DFT results

KCuF4 [P21/c] was studied in r2SCAN, where its field gradient Vzz (K) equals -1.51 ×10²¹ V/m², its field gradient's asymmetry (K) equals 0.93, its quadrupole coupling size (K) equals 2.20 MHz and its highest NQR line (K) equals 1.25 MHz.

Y2Au4ZnIn [P4/mmm] was studied in r2SCAN, where its absorption of a small sphere in water (400 to 700 nm) equals 31 μm²/μm³ and its absorption of a small sphere in water (700 to 1350 nm) equals 3.2 μm²/μm³.

SrRh2Sb [R-3m] was studied in r2SCAN, where its permittivity at 633 nm (ε1) equals 1.2 and its permittivity at 633 nm (ε2) equals 12.

Au6GaGe2 [C2/m] was studied in r2SCAN, where its width of hyperbolic range equals 0.00 eV and its mean interband ε2 from 800 to 2500 nm equals 55.

A random solid solution of Cu2ZnSn0.625Ge0.375S4 [I-4] was studied in r2SCAN, where its mean nearest neighbour distances (Sn–S) equals 2.43 Å and its mean nearest neighbour distances (Ge–S) equals 2.27 Å.

L10 CoNi was studied in r2SCAN+SOC, where its density of states within about 0.2 eV of the Fermi level equals 0.729 states/eV per atom, its largest spin moment on one atom equals 1.927 μB and its largest orbital moment on one atom, in size equals 0.068 μB. As measured, CoNi (Fm-3m) has an ordered moment of 1.8 μB (for Co, neutron diffraction).

Within r2SCAN, Y3O3Te [R-3] is found to have a r2SCAN gap without the coupling of 0.15 eV.

Within r2SCAN+U, Y2CrVO8 [F222] is found to have a net moment of 0.08 μB per atom.

Within GW (G0W0@HSE06), C18S2F10 [P-1] (start: HSE06) is found to have a computed band gap of 4.27 eV.

1L-SnSe2 on an Au(100) electrode was studied in r2SCAN+rVV10, where its unrelaxed work of separation equals 0.985 J/m², its spacing equals 2.333 Å, its work function of the contact equals 5.155 eV and its change of vacuum level on adding the sheet equals -0.115 eV.

Within r2SCAN+rVV10, non-crystalline B2O3–SiO2–Y2O3–ZnO (46.8 mol% B2O3, 29 mol% SiO2, 14.5 mol% Y2O3, 9.7 mol% ZnO) (remark: a learned potential made the glass) is found to have a longitudinal speed of sound of 5.25 km/s and a transverse speed of sound of 2.81 km/s.

Within r2SCAN, Ba2MgAg6Ga [R-3m] is found to have an energy of formation of -0.18 eV per atom.